- LaTh<sub>3</sub>Cr<sub>8</sub>Si<sub>8</sub> (101) surface (P4/mmm, No. 123): GGA-PBEsol γ<sub>surf</sub> 1.87 J/m^2
- (110)-oriented Ag₂CuTaTe₄ surface (#111), terminated by half a layer of Ag₂Te₂, with CuTaTe₂ beneath: r²SCAN+rVV10 γ<sub>surf</sub> 0.56 J/m^2
- BaInP (Pnma), (101) surface, ending in Ba (out of BaP) over P (out of BaP) and Ba: r²SCAN+rVV10 γ<sub>surf</sub> 0.75 J/m^2
- Mg2NiO3 (P-3m1), (11-20) surface, 7.5 Å film: rigid-ion Morse (force field) γ<sub>surf</sub> 2.03 J/m^2
- La3Sb2N (Pnma), (012) surface: r²SCAN+rVV10 γ<sub>surf</sub> 0.82 J/m^2
- CaLaZn (100) surface (I4mm, No. 107), d<sub>slab</sub> = 5.4 Å: SevenNet-l3i5 (machine-learned potential) γ<sub>surf</sub> 0.49 J/m^2
- AgCuHgSnS<sub>4</sub> (101) surface (I-4, No. 82): r²SCAN γ<sub>surf</sub> 0.38 J/m^2
- CaMg<sub>3</sub>GeN<sub>4</sub> (001) surface (Cm, No. 8): r²SCAN γ<sub>surf</sub> 1.50 J/m^2
- Cu<sub>2</sub>ZnSiTe<sub>3</sub>S (010) surface (Cm, No. 8), Te-terminated, with Cu beneath: r²SCAN γ<sub>surf</sub> 0.49 J/m^2
- NiPd<sub>2</sub>Zn (211) surface (Fm-3m, No. 225): r²SCAN γ<sub>surf</sub> 1.71 J/m^2
- (101)-oriented NdRh₂Ge₂ surface (#139), terminated by half a layer of Nd, with Rh beneath: r²SCAN γ<sub>surf</sub> 1.62 J/m^2
- K<sub>3</sub>CuO<sub>2</sub>F<sub>2</sub> (105) surface (Immm, No. 71): r²SCAN+rVV10 γ<sub>surf</sub> 0.46 J/m^2
- Ruddlesden-Popper SrLa2Al2O7 (I4/mmm), (103) surface, ending in half a plane of Sr over O: r²SCAN γ<sub>surf</sub> 1.48 J/m^2
- ReGaSi (113) surface (Fdd2, No. 43): r²SCAN+rVV10 (remark: may be polar) γ<sub>surf</sub> 2.15 J/m^2
- Pd<sub>2</sub>CoIn (301) surface (I4/mmm, No. 139): GGA-PBEsol γ<sub>surf</sub> 1.58 J/m^2
- Y2CuGeBi (P63/mmc), (10-12) surface: r²SCAN γ<sub>surf</sub> 1.12 J/m^2
- RuPd2NiGe2 (P42/nmc), (001) surface, 19.1 Å film: DFT-LDA (remark: doubtful: it includes the strain energy of another functional's geometry) γ<sub>surf</sub> 1.52 J/m^2
- KNaSe (Pnma), (011) surface: r²SCAN+rVV10 γ<sub>surf</sub> 0.46 J/m^2
- orthorhombic InVO<sub>4</sub> (010) surface: r²SCAN+rVV10 γ<sub>surf</sub> 1.01 J/m^2
- Nb<sub>3</sub>V<sub>2</sub>Mn<sub>7</sub> (101) surface (P4/mmm, No. 123): r²SCAN γ<sub>surf</sub> 2.14 J/m^2
- Y<sub>2</sub>CSe (20-21) surface (P6<sub>3</sub>/mmc, No. 194): r²SCAN+rVV10 γ<sub>surf</sub> 1.37 J/m^2
- Sr<sub>2</sub>IrZn (11-20) surface (R3m, No. 160), d<sub>slab</sub> = 6.5 Å: HSE (remark: doubtful: it includes the strain energy of another functional's geometry) γ<sub>surf</sub> 0.72 J/m^2
- Mg2AgAl (Cmcm), (011) surface: r²SCAN γ<sub>surf</sub> 0.92 J/m^2
- Al<sub>4</sub>P<sub>3</sub>As (11-20) surface (P3m1, No. 156), d<sub>slab</sub> = 7.8 Å: PET-OMat-S+D3(BJ) (machine-learned potential) γ<sub>surf</sub> 0.99 J/m^2
- ZrCuSi (Pnma), (001) surface, 14.4 Å film: r²SCAN+SOC (remark: doubtful: it includes the strain energy of another functional's geometry) γ<sub>surf</sub> 2.39 J/m^2
- Ga<sub>2</sub>OF<sub>4</sub> (10-10) surface (P-3c1, No. 165): r²SCAN γ<sub>surf</sub> 0.89 J/m^2
- Co<sub>2</sub>OsSi<sub>4</sub> (101) surface (I4<sub>1</sub>/a, No. 88), spin-restricted: r²SCAN γ<sub>surf</sub> 2.20 J/m^2
- TiMoCo2Ge2 (P-4m2), (100) surface, no spin: r²SCAN+rVV10 (remark: may be polar) γ<sub>surf</sub> 2.88 J/m^2
- ZnBr<sub>2</sub> (110) surface (I-42d, No. 122), d<sub>slab</sub> = 8.2 Å: DFT-LDA (remark: doubtful: it includes the strain energy of another functional's geometry) γ<sub>surf</sub> 0.38 J/m^2
- Al6C3N2 (R-3m), (0001) surface: r²SCAN+rVV10 γ<sub>surf</sub> 1.14 J/m^2
- CsSrBr<sub>3</sub> (11-20) surface (R3c, No. 161), d<sub>slab</sub> = 12.5 Å: HSE (remark: doubtful: it includes the strain energy of another functional's geometry) γ<sub>surf</sub> 0.20 J/m^2
- RbTl3Cr2V2Cl10F2 (P1), (001) surface: r²SCAN γ<sub>surf</sub> 0.44 J/m^2